Computed values

r²SCANh predicts that CsMg6Se6Br (Imm2) has a conventional cell volume (28 atoms) of 796.6 Å³.

r²SCAN+rVV10 gives La3Sb2Se (P-3m1) a conventional cell volume of 195.2 Å³ and a number of atoms in the cell of 6.

r²SCAN+U+rVV10 gives FrMnBr3 (P6_3/mmc) a conventional cell volume of 329.2 Å³, a number of atoms in the cell of 10 and a volume per atom of 32.92 Å³.

DFT (PBEsol) gives CaNiSiGe2 (I4mm) a conventional cell volume of 171.1 Å³, a number of atoms in the cell of 10 and a volume per atom of 17.11 Å³.

r²SCAN+rVV10 predicts that germanium monosulfide (C2/m) has a conventional cell volume of 378.4 Å³ and a number of formula units Z of 8.

DFT (PBE) gives CuBS2 (I-42d) a conventional cell volume of 228.6 Å³ and a number of formula units Z of 4.

HSE06 hybrid DFT predicts that AgNCO (R3m) has a conventional cell volume (hexagonal axes, Z = 3) of 192.8 Å³.

r2SCAN meta-GGA predicts that MgAg8Sn2 (Immm) has a conventional cell volume of 425.0 Å³ and a number of formula units Z of 2.

r2SCAN meta-GGA gives Na4Al3Si3O12I (P-43n) a conventional cell volume (46 atoms) of 730.9 Å³ and a volume per atom of 15.89 Å³.

r2SCAN meta-GGA predicts that Ti4ZnGeC2 (P-6m2) has a conventional cell volume of 108.0 Å³, a number of formula units Z of 1 and a volume per atom of 13.50 Å³.

WC gives HgMgZn2Te4 (Pm) a conventional cell volume of 254.1 Å³ and a number of formula units Z of 1.

r2SCAN meta-GGA predicts that FeIn3 (P42/mnm) (remark: doubtful: a missing or small moment may come from starting with too little spin, or none) has a conventional cell volume of 333.0 Å³ and a number of atoms in the cell of 16.

DFT (PBEsol) predicts that CrCo2Sn (Fm-3m) has a conventional cell volume of 205.7 Å³ and a number of atoms in the cell of 16.

PET-OMAD-S (machine-learned potential) predicts that Nb3V3GaGe (R3) has a conventional cell volume (hexagonal axes, Z = 3) of 358.5 Å³ and a volume per atom of 14.94 Å³.

PBE+D3(BJ) gives GaSbCl (P-3m1) a conventional cell volume (6 atoms) of 147.2 Å³ and a volume per atom of 24.53 Å³.

HSE06 hybrid DFT gives Na2AgTlBr6 (R3) a conventional cell volume (hexagonal axes) of 904.1 Å³, a number of formula units Z of 3 and a volume per atom of 30.14 Å³.

r²SCAN+U gives Fe4O5F3 (P1) a conventional cell volume of 258.0 Å³, a number of atoms in the cell of 24 and a volume per atom of 10.75 Å³.

PET-OMat-S (machine-learned potential) predicts that CaLa4HgSe8 (I-4) has a conventional cell volume of 751.7 Å³ and a number of atoms in the cell of 28.

EAM (force field) gives Fe3Co2Pt4 (C2/m) a conventional cell volume (18 atoms) of 226.4 Å³.

BEEF-vdW predicts that Y3IrAg2 (P-3m1) has a conventional cell volume of 136.8 Å³ and a number of formula units Z of 1.

r2SCAN meta-GGA gives Cs2Mn2C12O12·2H2O (P2_1/c) a conventional cell volume of 806.5 Å³, a number of formula units Z of 2 and a volume per atom of 11.86 Å³.

HSE06 hybrid DFT predicts that ScMn2Ga4 (I4/mmm) (remark: doubtful) has a conventional cell volume of 235.0 Å³ and a number of atoms in the cell of 14.

r2SCAN meta-GGA predicts that Hf2Ta3Ge4 (P2_1/c) has a conventional cell volume of 308.9 Å³ and a number of formula units Z of 2.

r²SCAN+rVV10 predicts that RbYTe4 (P4/nbm) has a conventional cell volume (Z = 2) of 420.6 Å³.

DFT (PBEsol) gives double perovskite Ba2ScTaO6 a conventional cell volume (Z = 4) of 551.2 Å³.

N12 gives CaHF (Pmc21) a conventional cell volume of 141.1 Å³ and a number of atoms in the cell of 12.

MACE-MPA-0 (machine-learned potential) gives BaYAg2O5 (P4/mmm) a conventional cell volume (9 atoms) of 135.9 Å³ and a volume per atom of 15.10 Å³.

PET-OMat-S (machine-learned potential) gives BaNb2O6 (Pmma) a conventional cell volume (18 atoms) of 265.3 Å³.

r2SCAN meta-GGA gives Y2ScN2Cl (P6_3/mmc) a conventional cell volume of 189.0 Å³ and a number of formula units Z of 2.

r2SCAN meta-GGA gives PtSnO4 (P2/c) a conventional cell volume of 136.4 Å³ and a number of formula units Z of 2.

PBE+U predicts that SrCo2Sn2O8 (P1) has a conventional cell volume of 224.1 Å³, a number of formula units Z of 1 and a volume per atom of 17.24 Å³.

MACE-MPA-0 (machine-learned potential) predicts that Co3Fe (Pm-3m) has a conventional cell volume (Z = 1) of 45.23 Å³ and a volume per atom of 11.31 Å³.